According to r²SCAN+U, Ba3Fe2O6 in I4/mmm (at 300 K) has a median mean free path Λ of thermal energy carriers of 40 nm, a thermal-conductivity-weighted median phonon group velocity of 2.8 km/s and a median relaxation time τ of the heat carriers of 11 ps.